Computed values

* BaAuSbTe3 (space group #11): r2SCAN+rVV10 ΔE_hull 65 meV/atom, E_coh 3.44 eV/atom, calculated density 7.06 g cm⁻³, ΔE_f with SOC -0.708 eV/atom
* Sr6Mn5O15 (space group #155): HSE calculated minimum direct band gap 2.62 eV
* TiMoRe (space group #63): r²SCAN ρλ along the worst axis 18.3 ×10⁻¹⁶ Ω m²
* K2Pd3Se4 (space group #70), temperature: 600, doping: 19: r2SCAN's bands with HSE06's correction to the gap (with spin-orbit coupling) calculated band gap (+) or band overlap (−) with spin–orbit coupling 1.45 eV
* AgPdIn2Bi2 (space group #22): LAK mean density of states in a window of roughly ±0.2 eV centred on E_F 0.402 states/eV per atom
* AgAl2S3Br (space group #8): HSE calculated density 3.331 g cm⁻³, mean nearest-neighbour distance 2.288 angstrom, a-axis lattice constant 12.66 angstrom, lattice parameter b 3.696 angstrom, c 7.278 angstrom, β angle of the conventional unit cell 98.29 deg
* NbCrRuZn (space group #216): r²SCAN Drude plasma energy ħΩ_p 0.85 eV, RMS Fermi velocity 2.84 ×10⁵ m/s, ρ_0λ product 220 ×10⁻¹⁶ Ω m², spin polarization of the current 42 %
* Sr2SnSbP (space group P21/m), electrons: r2SCAN+SOC (remark: The undoped crystal's own electrons and holes change the coefficient by 10 μV/K or more up to 10¹⁸ per cm³ at 900 K, and the second set's often at heavier doping and lower temperature too. Those values hang on the gap, and on giving electrons and holes the same relaxation time. r2SCAN usually makes a gap too narrow. HSE06 gives these bands a gap of 0.83 eV) peak thermoelectric power factor per relaxation time at room temperature 11 ×10¹⁰ W/(m K² s), peak thermoelectric power factor per relaxation time at 600 K 27 ×10¹⁰ W/(m K² s), peak thermoelectric power factor per relaxation time at 900 K 41 ×10¹⁰ W/(m K² s)
* Pb3CdS2Se2 (space group #166), (10-10) face, 3.6 Å film: r²SCAN calculated energy gap 0.39 eV
* Sr2IrCd (space group #8), +1.5% biaxial strain in the (001) plane: HSE lowest zone-center optical phonon frequency (negative if imaginary) 76.40 cm-1
* InTaF6 (space group #148), (01-12) face: r²SCAN surface ionization energy 7.33 eV
* XeF4(100) [P21/c]/BN(0001) [P63/mmc] interface: r2SCAN+rVV10 with HSE06 band edges valence-band offset (film minus the substrate) -3.04 eV, conduction-band offset (film minus the substrate) -3.91 eV
* BaPm2F8 (space group C2/m): r2SCAN+rVV10 (remark: 4f moments left out) net magnetization 0.00 μB per atom
* Ti4O2PSe (space group P-6m2): HSE mean density of states in a window of roughly ±0.2 eV centred on E_F 0.449 states/eV per atom
* AuLa/amorphous ZrO2: r2SCAN with HSE06 band edges (remark: a learned potential made the glass; doubtful) p-SBH 4.28 eV
* ordered BaHf0.5Ti0.5O3 (space group #99), n-type conduction: r2SCAN+SOC thermopower at room temperature for a doping level of 1e+18 cm⁻³ -507 μV/K, thermopower at room temperature for a doping level of 1e+19 cm⁻³ -312 μV/K, thermopower at room temperature for a doping level of 1e+20 cm⁻³ -137 μV/K, thermopower at room temperature for a doping level of 1e+21 cm⁻³ -38 μV/K